First-principles data

HSE06+D3 predicts that SrPd$_{7}$Se$_{16}$O$_{40}$ in P$\bar{1}$, #2 has a cell volume (64 atoms) of 938.2 Å³.
GGA-PBEsol gives scheelite SrWO4 in I41/a a conventional cell volume (24 atoms) of 347.7 Å³.
GGA-PBEsol gives yttrium oxytungstate (Y$_{2}$WO$_{6}$) in C2/m, #12 a conventional cell volume of 465.6 Å³, a number of formula units Z of 4 and a volume per atom of 12.93 Å³.
MS0 gives ZrAuIn in P6$_{3}$/mmc, #194 a unit-cell volume (Z = 2) of 120.5 Å³ and a volume per atom of 20.09 Å³.
PET-OMAD-S (machine-learned potential) predicts that CaScSe$_{2}$ in P4/mmm, #123 has a cell volume V of 87.79 Å³ and a number of atoms in the cell of 4.
r²SCAN predicts that dicesium oxide (Cs$_{2}$O) in Fm$\bar{3}$m, #225 has a cell volume (12 atoms) of 371.3 Å³ and a volume per atom of 30.94 Å³.
GGA-PBE predicts that Pb$_{3}$P$_{2}$As$_{4}$I$_{4}$ in P3m1, #156 has a unit cell volume of 528.3 Å³ and a number of formula units Z of 1.
HSE06 gives trigonal La1 O6 Sb1 Sn1 in P312, trigonal a volume of the conventional unit cell of 128.0 Å³, a number of formula units Z of 1 and a volume per atom of 14.22 Å³.
r²SCAN predicts that La$_{2}$Ag$_{3}$Al in Cm, #8 has a volume of the conventional unit cell (Z = 2) of 290.9 Å³ and a volume per atom of 24.24 Å³.
r²SCAN gives TiNbRu$_{2}$ in Fm$\bar{3}$m, #225 a unit-cell volume of 242.4 Å³ and a number of formula units Z of 4.
r²SCAN+rVV10 predicts that tetragonal PbTiO3 in P4mm has a conventional cell volume of 63.25 Å³, a number of atoms in the cell of 5 and a volume per atom of 12.65 Å³.
r²SCAN+D3(BJ) predicts that ordered Hf$_{0.5}$Zr$_{0.5}$VS$_{4}$ in C2/m, #12 has a unit-cell volume (24 atoms) of 478.1 Å³.
GGA-PBEsol gives Cu3AgAl4O8 in R-3m a cell volume V (hexagonal axes, 48 atoms) of 487.9 Å³.
PET-OMAD-S (machine-learned potential) predicts that Sc$_{4}$YInN$_{6}$ in Pm, #6 has a cell volume (12 atoms) of 142.8 Å³.
HSE06 predicts that TiMoGe$_{2}$Si$_{2}$ in F222, #22 has a unit cell volume of 345.9 Å³ and a number of atoms in the cell of 24.
GGA-PBEsol gives AuCu3-type ScIn3 in Pm-3m a volume of the unit cell of 88.33 Å³ and a number of formula units Z of 1.